Computed values

With r2SCAN+rVV10, we obtain for an AlInN2(100) [Pmc21] [wurtzite (11-20)]/CdCN2(11-20) [R-3m] stack a work of separation of 1.53 J/m², a shortest distance across of 2.02 Å and an interface dipole of 2.18 eV. Calculations on a HfRu(110) [Pm-3m]/Ga7Te10(01-12) [R32] stack with r2SCAN+rVV10 (remark: this method failed a lab check: work of separation) yield a work of separation of 2.09 J/m². With r2SCAN+rVV10, we obtain for an Ag(110) [Fm-3m]/InP(110) [F-43m] stack (remark: this method failed a lab check: work of separation) a work of separation of 1.35 J/m². Calculations on a ZrS3(001) [P21/m]/Bi2Te2S(0001) [R-3m] stack with r2SCAN+rVV10 yield a work of separation of 0.277 J/m², a shortest distance across of 3.75 Å and an interface dipole of -0.0187 eV. Calculations on a NbPd3(001) [I4/mmm]/Ar(100) [Fm-3m] stack with r2SCAN+rVV10 (remark: this method failed a lab check: work of separation) yield a work of separation of 0.220 J/m². Calculations on R-3m RbErO2(10-14) on F-43m LiAlSi(110) with r2SCAN+rVV10 yield a work of separation of 0.82 J/m², a shortest distance across of 1.79 Å and an interface dipole of -2.87 eV. With r2SCAN+rVV10, we obtain for Pm-3m TbZn(110) on P6/mmm BaAg5(11-21) a work of separation of 1.79 J/m², a shortest distance across of 2.48 Å and a contact potential of 0.32 eV. Calculations on a MgS(100) [Fm-3m]/In2S3(001) [I41/amd] stack with r2SCAN+rVV10 yield a work of separation of 1.00 J/m², a shortest distance across of 2.55 Å and an interface dipole of -0.588 eV. Calculations on an YSi2(101) [I41/amd]/AlN(10-10) [P63mc] stack with r2SCAN+rVV10 (remark: this method failed a lab check: work of separation) yield a work of separation of 1.93 J/m². Calculations on an InAs(110) [F-43m]/GeSe(001) [Pnma] stack with r2SCAN+rVV10 yield a work of separation of 0.41 J/m², a shortest distance across of 2.48 Å and an interface dipole of 0.10 eV. Calculations on a BN(100) [F-43m]/Li3TaO4(001) [C2/c] stack with r2SCAN+rVV10 yield a work of separation of 1.96 J/m², a shortest distance across of 1.39 Å and an interface dipole of 1.59 eV. Calculations on a RbHoSe2(0001) [R-3m]/HfO2(001) [P42/nmc] stack, lattice match 2 with r2SCAN+rVV10 yield a work of separation of 0.249 J/m², a shortest distance across of 3.12 Å and an interface dipole of -1.85 eV. Calculations on the interface between La(111) and β-gallia-type Al2O3(100) with r2SCAN+rVV10 (remark: this method failed its lab check) yield a work of separation of 0.76 J/m², a work of adhesion (at most twice the metal's surface energy) of 0.76 J/m² and a contact angle of 96 degrees. With r2SCAN+rVV10, we obtain for the interface between Ni(001) and baddeleyite-type HfO2(−111) (remark: this method failed a lab check: a work of adhesion's change between two substrates) a work of separation of 1.67 J/m², a work of adhesion (at most twice the metal's surface energy) of 1.67 J/m² and a contact angle of 115 degrees. Calculations on a Na(110) [Im-3m]/PdTe2(0001) [P-3m1] stack with r2SCAN+rVV10 yield a work of separation of 1.22 J/m², a shortest distance across of 2.91 Å and a contact potential of -1.94 eV. Calculations on F-43m CdTe(110) on P42/mnm SnO2(100), fit 4 with r2SCAN+rVV10 yield a work of separation of 0.402 J/m², a shortest distance across of 2.15 Å and an interface dipole of -1.30 eV.